Simulation summary

We ran DFT-PBEsol on CoS (space group F-43m) and found that its density is 5.175 g/cc, its average nearest-neighbour interatomic distance is 2.117 angstrom, its cell parameter a is 4.888 angstrom and its mean distance between the cobalt site and the 4 closest atoms is 2.117 angstrom. As measured, CoS (P63/mmc) has a density of 5.95 g/cm³.

When Ba3Ru2ZnO9 (space group P-3m1) is calculated with vdW-DF-C09, the DOS near E_F (about ±0.4 eV) is 0.620 states/eV per atom.